DFT results

| formula | symmetry | theory | result |
|---|---|---|---|
| rhombohedral CuSiP | R3m | HSE06 | magnetic moment 0.00 μB per formula unit |
| monoclinic NaPuGe2Br8 | P2/m | r2SCAN+rVV10 | total magnetic moment per formula unit 5.00 μB |
| trigonal MnScSb2 | P-3m1 | HSE12 | magnetic moment 4.13 μB/formula unit |
| tetragonal MoO2 | - | r2SCAN+U+rVV10 | total spin moment 2.00 μB/formula unit |